1. Y$_{2}$GeSi$_{2}$ (No. 71): r2SCAN shear modulus 55.7 GPa, Young's modulus E 136 GPa, Poisson's ratio ν 0.22, volumetric mass density 4.91 g/cm3, bulk modulus (K) 80.6 GPa, universal anisotropy 0.28